orthorhombic CoHfAs in #62 was studied in PBEsol+DMFT, where its electronic heat capacity coefficient equals 0.609 mJ/(mol K²).

A (110) slab of Ru2WSi (~8 Å thick, indexed on the ordered crystal's axes, outermost Ru replaced by Fe) was studied in PBEsol+DMFT, where its electronic heat capacity coefficient equals 25.096 mJ/(mol K²).

Within PBEsol+DMFT, beta-MnB (-1% isotropic strain within the (100) plane) is found to have an electronic heat capacity coefficient of 16.940 mJ/(mol K²). In the lab, unstrained MnB (Pnma) shows a Sommerfeld coefficient of 5.48 mJ/(mol K²).

Within PBEsol+DMFT, cubic PtNbTa2 in #225 is found to have an electronic heat capacity coefficient of 9.420 mJ/(mol K²).